DFT results

Bi₂MnZr₃Hf₃ [P6̄2m, no. 189]
functional: r²SCAN
maximum spin moment within an atomic sphere: 2.87 μB

RbBaFe2Br8 [P-1]
functional: r2SCAN+U+rVV10
enthalpy of formation: -1.33 eV per atom

C₁₄H₁₄CdO₈ [P1̄, no. 2]
functional: r2SCAN+rVV10
bulk modulus K: 24 GPa

CaNa₅Br₇ [Cmcm, no. 63]
functional: r2SCAN+rVV10
Na-projected mean phonon frequency: 155 cm^-1
Ca-projected mean phonon frequency: 144 cm^-1
Br-projected mean phonon frequency: 90 cm^-1

GaBiY₂S₆ [P2₁/m, no. 11]
functional: r2SCAN+rVV10
number of 4d electrons per yttrium atom in filled states: 1.7
number of 6s electrons per bismuth atom in filled states: 1.9
Bi 6s-band center vs. VBM (occupied states): -9.84 eV
number of 6p electrons per bismuth atom in filled states: 2.1
number of 4s electrons per gallium atom in filled states: 0.9
Ga 4s-band center vs. VBM (occupied states): -7.23 eV

trirutile cobalt antimonate
functional: r2SCAN+U
magnetic moment: 0.00 μB/atom

BeCdS₂ [I4̄2d, no. 122]
functional: r2SCAN+rVV10
shear modulus μ: 35 GPa
elastic modulus (E): 91 GPa

ZrHfBa₂F₁₂ [C222, no. 21], (100) in-plane biaxial strain of +1.5%
functional: M08-SO
calculated minimum direct energy gap: 12.24 eV

HfScCuSe₄ [Imma, no. 74]
functional: r2SCAN with spin–orbit coupling
remark: The undoped crystal's own electrons and holes change the coefficient by 10 μV/K or more up to 10¹⁹ per cm³ at 300 K, up to 10²⁰ at 600 K and up to 10²⁰ at 900 K, and the second set's often at heavier doping and lower temperature too. Those values, of which some even have their sign reversed, hang on the gap, and on giving electrons and holes the same relaxation time. r2SCAN usually makes a gap too narrow. HSE06 gives these bands a gap of 0.47 eV
300 K conductivity-to-relaxation-time ratio (undoped): 0.72 ×10¹⁸ per Ω m s
600 K conductivity-to-relaxation-time ratio (undoped): 2.1 ×10¹⁸ per Ω m s
900 K conductivity-to-relaxation-time ratio (undoped): 4.0 ×10¹⁸ per Ω m s

Zr₄Cu₃SrO₁₂ [Im3̄, no. 204]
functional: r²SCAN
second-order elastic constant C11: 360 GPa
second-order elastic constant C12: 122 GPa
second-order elastic constant C44: 82.4 GPa

HfZrO4 [Pc], Sr on Hf's site next to interstitial H, an ordered alloy
functional: PBE0
remark: the host may rearrange around Sr_Hf–H_i(+2); the host may rearrange around Sr_Hf(+1)
binding energy Eb ((Sr_Hf–Hᵢ)⁺² formed from Sr_Hf⁺¹ + Hᵢ⁺¹, positive means attraction): 0.21 eV

Nb₂RuBa₂KO₉ [P2/m, no. 10]
functional: r²SCAN
enthalpy of formation: -2.70 eV per atom

Ga₃NiPt₂Y₃ [P6̄2m, no. 189]
functional: PET-OMat-S (machine-learned potential)
cell volume per atom: 19.3 Å³/atom

TiYH₆ [Fm3̄m, no. 225]
functional: r²SCAN
cell volume per atom: 14.8 Å³/atom

SeI₂ (selenium diiodide) [P4₂/mnm, no. 136]
functional: optB86b-vdW
mass density: 4.55 g/cm3
energy relative to the most stable decomposition products: 111 meV atom⁻¹

Ba₂GeTe₂Se₂ [P2₁/m, no. 11], substitutional K on the Ba site, lattice site 2e (0.23, 0.25, 0.56), growth environment where the defect forms most readily
functional: r2SCAN+rVV10 with HSE06 band edges
remark: further charges may be stable
defect formation energy at mid-gap: -0.03 eV

Sn₂In₂Se₅ [C2/m, no. 12]
functional: HSE06
calculated direct band gap: 0.33 eV
calculated band gap with SOC: 0.30 eV
calculated direct band gap with SOC: 0.30 eV

IrAgCl₂F₄ [C2/m, no. 12]
functional: r²SCAN
Cl-site Vzz: 18.5 ×10²¹ V/m²
electric field gradient asymmetry η at the chlorine nucleus: 0.47
Cl quadrupolar coupling magnitude: 36.6 MHz
frequency of the uppermost Cl NQR line: 19.0 MHz

Pt₂NiMg₃ [Cmmm, no. 65]
functional: r²SCAN
free-carrier plasma energy without interband screening: 6.33 eV
minimum Drude plasma frequency over polarization directions: 5.80 eV
lowest-energy plasmon: 15.50 eV
localized surface plasmon resonance quality factor −ε1/ε2 at 633 nm: 0.52
percentage of solar radiation absorbed by an opaque slab: 32 %
luminous transmittance T_lum for a 10 nm thin film: 26 %

Li₁₂Na₂KCsSi₄O₁₆ [I4/m, no. 87]
functional: DD-r2SCANH with spin-orbit coupling
energy by which the lowest direct gap exceeds the band gap with the DD-r2SCANH functional: 0.07 eV

ZnHg₂MgS₄ [R3m, no. 160]
functional: PBEsol
wavenumber of the lowest-lying optical phonon at the Brillouin zone centre (negative if imaginary): 22.16 cm^-1
lattice thermal conductivity perpendicular to the c axis at 300 K: 3.031 W/m·K

SnMn₃O₆ [Pc, no. 7]
functional: r2SCAN+U
bulk modulus K: 150 GPa

ZnY₂O₄ [C2/m, no. 12], temp. 300 K
functional: r²SCAN
median mean free path Λ of thermal energy carriers: 3.9 nm
thermal-conductivity-weighted median phonon group velocity: 2.9 km/s
median lifetime of heat-carrying phonons: 1.3 ps

Al₂Ca₃N₄ [Pnnm, no. 58]
functional: r²SCAN
electron effective mass m*: 0.40 m_0